First-principles data

At the r2SCAN+rVV10 level, tetragonal RbLiCdSe₂ (I4̄m2, No. 119) shows a nearest neighbours (Cd–Se) of 2.65 Å, a nearest neighbours (Li–Se) of 2.65 Å and a nearest neighbours (Rb–Se) of 3.65 Å.
According to r2SCAN, monoclinic Ca₅Ag₄ (P2₁/c, No. 14) has a nearest neighbours (Ag–Ag) of 2.81 Å and a nearest neighbours (Ca–Ag) of 3.01 Å.
According to r2SCAN, Y7Ru2Se2 (Imm2) has a nearest neighbours (Y–Ru) of 2.79 Å and a nearest neighbours (Y–Se) of 2.98 Å.
According to r2SCAN+U, MgAlCrO₄ spinel (Imma, No. 74) has a nearest neighbours (Al–O) of 1.91 Å, a nearest neighbours (Mg–O) of 1.95 Å and a nearest neighbours (Cr–O) of 1.99 Å.
According to r2SCAN+U, Li3V2O4F2 (P21/m) has a nearest neighbours (V–O) of 1.79 Å, a nearest neighbours (Li–F) of 1.85 Å and a nearest neighbours (Li–O) of 1.88 Å.
According to r2SCAN+U, NaAgPuCl5 (C2/c) has a nearest neighbours (Ag–Cl) of 2.57 Å, a nearest neighbours (Na–Cl) of 2.69 Å and a nearest neighbours (Pu–Cl) of 2.71 Å.
At the r2SCAN+U+rVV10 level, KGe2VCl8 (P-1) shows a nearest neighbours (Ge–Cl) of 2.24 Å, a nearest neighbours (V–Cl) of 2.35 Å and a nearest neighbours (K–Cl) of 3.20 Å.
According to r2SCAN, orthorhombic Ca₂Co₃Rh₂B₄ (Fmmm, No. 69) has a nearest neighbours (Co–B) of 2.00 Å, a nearest neighbours (Rh–B) of 2.17 Å and a nearest neighbours (Ca–B) of 2.77 Å.
According to r2SCAN, tetragonal ScMnFeC₂ (I4̄m2, No. 119) has a nearest neighbours (Fe–C) of 1.99 Å, a nearest neighbours (Mn–C) of 1.99 Å and a nearest neighbours (Sc–C) of 2.65 Å.
According to r2SCAN, monoclinic Ba₃CaLa₂Cu₆O₁₃ (Cm, No. 8) has a nearest neighbours (Cu–O) of 1.80 Å, a nearest neighbours (Ca–O) of 2.42 Å, a nearest neighbours (La–O) of 2.43 Å and a nearest neighbours (Ba–O) of 2.76 Å.
According to r2SCAN, tetragonal FeAgZn₂ (P4/mmm, No. 123) has a nearest neighbours (Fe–Zn) of 2.62 Å and a nearest neighbours (Ag–Ag) of 2.71 Å.
According to r2SCAN+rVV10, monoclinic C₁₂H₆CdF₂N₂O₄ (C2/c, No. 15) has a nearest neighbours (C–H) of 1.08 Å, a nearest neighbours (C–O) of 1.25 Å, a nearest neighbours (C–F) of 1.34 Å, a nearest neighbours (C–N) of 1.34 Å, a nearest neighbours (C–C) of 1.38 Å and a nearest neighbours (Cd–O) of 2.27 Å.
At the r2SCAN level, monoclinic RbTlBeF₄ (P2₁/m, No. 11) shows a nearest neighbours (Be–F) of 1.54 Å, a nearest neighbours (Tl–F) of 2.72 Å and a nearest neighbours (Rb–F) of 2.78 Å.
According to r2SCAN, hexagonal ZnGa₆Al₂ (P6̄m2, No. 187) has a nearest neighbours (Ga–Ga) of 2.64 Å, a nearest neighbours (Ga–Al) of 2.84 Å and a nearest neighbours (Zn–Ga) of 2.85 Å.
At the r2SCAN level, Y2Al2SnSi (Amm2) shows a nearest neighbours (Al–Si) of 2.68 Å, a nearest neighbours (Al–Sn) of 2.85 Å, a nearest neighbours (Y–Si) of 2.98 Å and a nearest neighbours (Y–Sn) of 3.05 Å.
At the r2SCAN level, RhAg3Zn4 (P4/mmm) shows a nearest neighbours (Rh–Zn) of 2.57 Å and a nearest neighbours (Ag–Zn) of 2.72 Å.